Within DFT-PBEsol, YNaSe$_{2}$ [R$\bar{3}$m] is found to have a cell volume V (hexagonal axes, Z = 3) of 299.1 Å³.
BiPdAuIn [F$\bar{4}$3m] was studied in PET-OMat-S (machine-learned potential), where its cell volume V (Z = 4) equals 352.1 Å³.
L10 PdPt [P4/mmm] was studied in DFT-PBEsol, where its cell volume V equals 29.45 Å³ and its number of formula units Z equals 1.
Within PET-OMat-S (machine-learned potential), LaCa6 [R-3] is found to have a cell volume V (hexagonal axes) of 860.1 Å³ and a number of formula units Z of 3.
Within DFT-r2SCAN, TiMn4ZnGa2 [I41/amd] is found to have a cell volume V (Z = 4) of 455.7 Å³ and a volume per atom of 14.24 Å³.
ordered BaInAs$_{0.5}$P$_{0.5}$ [Pmn2$_{1}$] was studied in SevenNet-0 (machine-learned potential), where its cell volume V equals 389.8 Å³ and its number of atoms in the cell equals 12.
Ti$_{2}$PtO$_{6}$ [P4$_{2}$/mnm] was studied in r2SCAN+U, where its cell volume V equals 191.5 Å³ and its number of atoms in the cell equals 18.
Ni$_{4}$PdCr [F$\bar{4}$3m] was studied in PET-OMat-S (machine-learned potential) (remark: not the ground state), where its cell volume V (Z = 4) equals 287.7 Å³.
Ba2ScSbO6 [Fm-3m] was studied in r2SCAN+rVV10, where its cell volume V equals 550.4 Å³ and its number of formula units Z equals 4.
AlGaPSb [Pmm2] was studied in DFT-PBEsol, where its cell volume V equals 97.13 Å³ and its number of formula units Z equals 1.
Within DFT-PBEsol, InRhTiMg [F$\bar{4}$3m] is found to have a cell volume V (Z = 4) of 261.8 Å³.
SnCa$_{4}$As$_{4}$ [P2$_{1}$2$_{1}$2$_{1}$] was studied in DFT-r2SCAN, where its cell volume V (Z = 4) equals 936.0 Å³ and its volume per atom equals 26.00 Å³.
VNa$_{3}$Se$_{4}$ [P2$_{1}$2$_{1}$2$_{1}$] was studied in r2SCAN+rVV10, where its cell volume V equals 791.7 Å³ and its number of atoms in the cell equals 32.
Hf7O4N6Cl2 [P-3m1] was studied in DFT-PBE, where its cell volume V equals 268.7 Å³, its number of formula units Z equals 1 and its volume per atom equals 14.14 Å³.
Ti2VSi3 [Amm2] was studied in DFT-PBEsol, where its cell volume V equals 163.7 Å³ and its number of atoms in the cell equals 12.
Al$_{2}$In$_{2}$N$_{3}$P [Pmm2] was studied in PET-OMAD-S (machine-learned potential), where its cell volume V (8 atoms) equals 118.8 Å³.
MgPt$_{3}$ [I4/mmm] was studied in DFT-PBEsol, where its cell volume V equals 121.0 Å³ and its number of atoms in the cell equals 8.
LaPd3Pt2 [P6/mmm] was studied in DFT-r2SCAN, where its cell volume V (6 atoms) equals 111.4 Å³ and its volume per atom equals 18.57 Å³.
Within DFT-r2SCAN, In$_{2}$PAs [R3m] is found to have a cell volume V (hexagonal axes) of 650.4 Å³, a number of formula units Z of 6 and a volume per atom of 27.10 Å³.
Within DFT-PBEsol, Zr$_{3}$MgN$_{4}$ [Pm$\bar{3}$m] is found to have a cell volume V of 91.84 Å³ and a number of formula units Z of 1.
hexagonal LaBr3 [P63/m] was studied in DFT-PBE, where its cell volume V equals 258.9 Å³ and its number of formula units Z equals 2.
Within DFT-HSE06, Al$_{2}$YLaO$_{6}$ [Pmn2$_{1}$] is found to have a cell volume V (20 atoms) of 210.6 Å³ and a volume per atom of 10.53 Å³.
Within r2SCAN+rVV10, La$_{2}$OC$_{2}$N$_{4}$ [C2/c] is found to have a cell volume V of 494.3 Å³, a number of atoms in the cell of 36 and a volume per atom of 13.73 Å³.
Within DFT-PBE, ZrAl$_{2}$PbO$_{6}$ [P4/mmm] is found to have a cell volume V (Z = 1) of 105.0 Å³.
Within rev-vdW-DF2, ZrBr$_{4}$ [P2/c] is found to have a cell volume V (Z = 2) of 324.3 Å³.
Within SevenNet-l3i5 (machine-learned potential), Al$_{3}$CuAg [P3m1] is found to have a cell volume V (5 atoms) of 83.58 Å³.
Within PBE+D3(BJ), Si$_{2}$GeO$_{6}$ [C222] is found to have a cell volume V (18 atoms) of 263.5 Å³.
Within MS-PBEl, Al$_{2}$GaPSb$_{2}$ [Imm2] is found to have a cell volume V of 318.2 Å³ and a number of formula units Z of 2.
Within MACE-MPA-0 (machine-learned potential), Ti$_{4}$CN$_{3}$ [Pmmm] is found to have a cell volume V (16 atoms) of 154.8 Å³.
Within DFT-r2SCAN, Lu$_{2}$SrO$_{4}$ [Cmcm] is found to have a cell volume V (Z = 4) of 397.0 Å³ and a volume per atom of 14.18 Å³.
Pb4AtBr7 [P3m1] was studied in r2SCAN+rVV10, where its cell volume V equals 434.6 Å³ and its number of formula units Z equals 1.
Within optB88-vdW, FeSrBaH$_{6}$ [F$\bar{4}$3m] is found to have a cell volume V of 446.5 Å³, a number of atoms in the cell of 36 and a volume per atom of 12.40 Å³.